Formula & Symmetry & Case & Functional & Remark & Result \\
\hline
Ni$_2$CrV$_3$P$_6$O$_{24}$ & P1, No. 1 & - & r²SCAN+U & - & electron density of states mass 7.8 m_e; effective density of conduction states at 300 K 5.5e+20 per cm³; distance to the next conduction band of its spin 0.03 eV; distance to the conduction bottom of the other spin 0.98 eV; hole mass 11 m_e; hole density of states mass 7.9 m_e \\
Bi$_2$Rb$_5$Sb$_2$ & C2/m, No. 12 & - & r²SCAN+rVV10, from the Fermi surface & - & mean plasma frequency 1.07 eV \\
rutile hafnium(IV) oxide & - & Al replacing Hf (Al$_{Hf}$) & r²SCAN with HSE06 band edges & - & emission width at 300 K (electron capture at charge 0) 0.72 eV \\
AuPt$_2$Ti & Pmmn, No. 59 & - & DFT-r2SCAN & - & elastic constant (C11) 349 GPa; elastic constant (C12) 134 GPa; elastic constant (C13) 173 GPa; elastic constant (C22) 391 GPa; elastic constant (C23) 154 GPa; elastic constant (C33) 352 GPa \\
I$\bar{4}$2d MgGeP$_2$(001)/Fd$\bar{3}$m Si(100) stack, coincidence cell 3 & - & - & r²SCAN+rVV10 with dielectric-dependent hybrid r²SCAN band edges & this method missed its lab check & valence offset (film less substrate) -0.35 eV; conduction offset (film less substrate) 0.80 eV \\
Pm$\bar{3}$m BaZrO$_3$(100) on a P4$_2$/m PdS(001) substrate & - & - & r²SCAN+rVV10 & - & work of separation 1.21 J/m²; shortest distance across 2.09 Å; interface dipole -1.22 eV \\
Fr$_4$P$_2$S$_6$ & C2/m, No. 12 & - & r²SCAN+rVV10 & - & field gradient Vzz (P) -0.39 ×10²¹ V/m²; field gradient's asymmetry (P) 0.67 \\
Cd4SSe2Te & P-4m2 & - & Stillinger-Weber (force field) & - & lowest optical phonon at the zone centre (negative if imaginary) 61.85 cm⁻¹ \\